Computed values

Within r2SCAN, Y2Mo3Ge4 in Pnma, #62 is found to have a Bader partial charge averaged over Y sites of 1.58 e, a Bader partial charge averaged over Mo sites of 0.25 e and a Bader partial charge averaged over Ge sites of -0.98 e.
Within the Bethe-Salpeter equation for an X-ray absorption spectrum (on r²SCAN's bands), nitrosonium tetrafluoroborate in Pnma, #62 is found to have an O K-edge XANES first-peak cross section (BSE) of 10.05 Mb.
Within r2SCAN, GaCr2V2S8 in Imm2, #44 is found to have a mass per unit volume of 3.69 g/cm^3.
HgW2S4 in R3 was studied in r²SCAN+rVV10, where its mass per unit volume equals 8.35 g/cm^3 and its cohesive energy (E_coh) equals 5.02 eV atom⁻¹.
La6GeBi2Te3 in C2/m, #12 was studied in r²SCAN+rVV10, where its shortest La–Ge distance equals 3.06 angstrom, its shortest La–Bi distance equals 3.24 angstrom and its shortest La–Te distance equals 3.24 angstrom.
Ca2PdNiAs4 in Pm, #6 was studied in MACE-MPA-0 (machine-learned potential), where its volume equals 20 Å³ per atom.
A 2D sheet of Al2TeSe was studied in HSEsol, where its calculated minimum direct band gap equals 2.745 eV.
ZrCuSn in Pnma, #62 was studied in r2SCAN, where its formation enthalpy equals -0.4 eV atom⁻¹.